Within DFT (r2SCAN), Ta2Ir2GaSb in I-42d (at 300 K) is found to have a lattice thermal conductivity (a) of 20 W/(m K), a lattice thermal conductivity (b) of 20 W/(m K) and a lattice thermal conductivity (c) of 18 W/(m K).